Simulation summary

## Cr2ZrTaO8 (Cmmm)
DFT-r2SCAN results
mean spins with what they induce (Cr): 2.5 μB

## K2NiF4-type Rb2NiF4
r2SCAN+U results
mean spins with what they induce (Ni): 2 μB